Calculated properties

[HSE06 hybrid DFT] double perovskite WNiCa₂O₆: computed E_g = 4.28 eV
[HSE06 hybrid DFT] tetragonal SnCdCs₂Te₄ in No. 121: computed E_g = 1.60 eV
[r2SCAN meta-GGA] C16 Al₂Cu, dilute limit of W doping (remark: it replaces Al; with a chemical potential of 0.0 eV for the replaced atom): solution energy relative to the elemental solute = 1.24 eV
[HSE06 hybrid DFT] triclinic Ti₃Al₃La₅O₁₈ in No. 2: computed minimum direct energy gap = 4.42 eV, calculated density = 5.96 g/cm^3, decomposition energy ΔE_d (compound minus competing phases) = 26 meV per atom